1. FeGa5 (I4/mcm): r2SCAN meta-GGA incompressibility 83 GPa
2. wurtzite BAs (P6$_3$mc): r2SCAN meta-GGA Fröhlich coupling constant α for electrons 0.006, electron-polaron binding energy E$_b$ 0.53 meV, polaron-renormalized electron effective mass 0.31 m0, Fröhlich polaron coupling constant for holes 0.005, hole polaron binding energy 0.46 meV, polaronic hole mass 0.37 m0
3. Ni$_3$Co$_3$C (P$\bar{3}$m1), double counting: fixed, bands: pbesol, kelvin: 600: PBEsol+DMFT at 600 K with a fixed double counting, paramagnetic paramagnetic DMFT band gap 0.0 eV, DMFT quasiparticle mass enhancement m*/m$_b$ 2.26, Sommerfeld parameter γ per f.u. in dynamical mean-field theory (DMFT) 105.8 mJ/(mol K²), largest screened local moment along one axis from paramagnetic DMFT 1.01 μB, largest instantaneous local magnetic moment along one axis from DMFT 1.68 μB
4. Ti$_2$AlRbO$_6$ (C2/c): r²SCAN shifted to the HSE06 gap static refractive index n(0) 1.81, high-frequency dielectric constant ε$_∞$ 3.29, refractive index at a wavelength of 589 nm 1.85, optical birefringence (λ → ∞) 0.065, optical anisotropy Δn (589 nm) 0.072, reciprocal dispersive power 30
5. CdCu$_4$Sc (F$\bar{4}$3m), +2.4% biaxial (110) strain at constant perpendicular cell length: DFT (PBEsol) wavenumber of the lowest-lying optical phonon at the Brillouin zone centre (negative if imaginary) 104.2 cm-1
6. Al$_4$Ni$_2$PtRu (110) surface (P4mm), 4.2 Å thick: HSE06 hybrid DFT (remark: doubtful) work function 4.88 eV
7. RhCrZnO$_4$ (Imma), at T = 300 K: r²SCAN+U cubic-to-harmonic force ratio in percent at classical thermal displacements 15, four-phonon percentage of the total scattering rate of heat-carrying phonons 4, Wigner coherence term as a percentage of total κ$_L$ 0.00
8. Yb$_6$Cl$_{13}$ (C2/c): r2SCAN meta-GGA total magnetic moment per atom 0.05 Bohr magnetons per atom
9. BiLuO$_3$ (Cc), Sb$_{Bi}$ (3-fold site), 1 in every 8 substituted: DFT (PBEsol) lattice constant a 10.15 Å, lattice parameter b 6.030 Å, c-axis lattice parameter 10.40 Å, average distance from the impurity site to the 3 nearest atoms 2.036 Å, relative change in volume per atom 0.033 %
10. TiPaCr$_2$O$_8$ (I$\bar{4}$m2): r²SCAN+U ΔE$_f$ -2.73 eV per atom
11. NaGe3P3 (Pmc21): r2SCAN meta-GGA high-frequency dielectric constant ε$_∞$ 8.40, ionic dielectric constant 2.39, refraction index 2.90, birefringence 0.592, R (below E$_g$) 0.237, high-frequency polarizability α$_∞$ 27.1 Å³ per formula unit
12. DyCaCsCl$_6$ (P312): r²SCAN+rVV10 mean atomic volume 35.1 Å³ per atom
13. MnZnAsO$_6$ (P$\bar{3}$1c), at T = 600 K: r²SCAN+U (remark: metallic, and in good metals electrons carry most of the heat; the lattice part leaves out scattering by electrons, so may be too high) κ$_L$ 2.8 W/m-K, phonon thermal conductivity of the isotopically pure crystal 2.8 W/m-K, κ$_{ph}$ with boundary scattering for 100 nm grains 2.4 W/m-K, thermal diffusivity α (lattice only) 0.73 mm²/s, constant-volume volumetric heat capacity ρc_v 3.84 MJ/(m³ K), heat-capacity-weighted phonon–phonon linewidth in per cent of frequency 5.0
14. CGeSi6 (R3m): GFN1-xTB (tight binding) calculated band gap 0.00 eV
15. YBi(AsO4)2 (I-4m2): r2SCAN meta-GGA average net Bader charge per Y atom 2.35 e, average net Bader charge per Bi atom 2.16 e, average net Bader charge per As atom 2.83 e, average net Bader charge per O atom -1.27 e
16. LaK$_3$F$_7$ (Cm): r2SCAN meta-GGA average net Bader charge per K atom 0.90 e, average net Bader charge per La atom 2.33 e, average net Bader charge per F atom -0.72 e
17. SmLiO$_2$ (P2$_1$/c): r2SCAN meta-GGA C$_{44}$ 49.4 GPa, C$_{55}$ 74.7 GPa, C$_{66}$ 85.1 GPa, C$_{15}$ 29.3 GPa, C$_{25}$ -9.7 GPa, C$_{35}$ -27.2 GPa
18. CdAg$_2$GeTeSe$_3$ (Cm), Li$_{Cd}$, Δμ at the growth limit of lowest defect ΔH$_f$: r²SCAN+rVV10 with HSE06 band edges formation energy E$_f$ of the defect with charge 0 for a Fermi level at the top of the valence band 0.61 eV, formation energy E$_f$ of the defect with charge -1 for a Fermi level at the top of the valence band 0.64 eV
19. SnAlAgTe$_4$ (I$\bar{4}$): r²SCAN+rVV10 ratio of bulk modulus to shear modulus 2.00, P-wave velocity V$_P$ 3.03 km s⁻¹, transverse wave speed c$_T$ 1.66 km s⁻¹, average elastic wave velocity v$_m$ 1.85 km s⁻¹, Θ$_D$ 172 K, glass limit of κ$_{lat}$ 0.34 W/m-K
20. inverse perovskite AlSc$_3$C, free holes: HSE06 with spin–orbit coupling maximum PF/τ at 300 K 4.2 ×10¹⁰ W/(m K² s), maximum PF/τ at 600 K 15 ×10¹⁰ W/(m K² s), maximum PF/τ at 900 K 24 ×10¹⁰ W/(m K² s)
21. AuCr$_4$V$_5$ (P4/mmm): r2SCAN meta-GGA (remark: metallic, and in good metals electrons carry most of the heat) ratio of bulk modulus to shear modulus 2.41, P-wave velocity V$_P$ 5.07 km s⁻¹, transverse wave speed c$_T$ 2.62 km s⁻¹, average elastic wave velocity v$_m$ 2.93 km s⁻¹, Θ$_D$ 367 K, glass limit of κ$_{lat}$ 1.0 W/m-K
22. Cu$_2$Pt$_3$Mo (101) surface (P4/mmm), 10.7 Å thick: r2SCAN meta-GGA mean nearest-neighbour (NN) spacing 2.572 Å, extent of the slab's atomic coordinates along the surface normal 10.44 Å, shortest nearest-neighbor distance 2.448 Å
23. Al$_2$GaSb$_3$ (Cc), O$_{Sb}$, 4a site (0.12, 0.25, 0.88), most favorable growth conditions for the defect: r²SCAN+rVV10 with HSE06 band edges (remark: further charges may be stable) defect formation energy at mid-gap 2.95 eV
24. CaO$_2$ (C2/c): r2SCAN meta-GGA energy above the convex hull 0.0 meV atom⁻¹, cohesive energy per atom 4.75 eV per atom, crystallographic density D$_x$ 3.24 g/cm³; vs experiment: CaO2 (I4/mmm): density 3.23 g/cm³